DFT results

compound; space group; functional; magnetic moment [μB/formula unit]
SnK₂Te₅; I4/mcm, #140; r2SCAN+rVV10; 0.00
orthorhombic antimony selenide; -; r2SCAN+rVV10; 0.00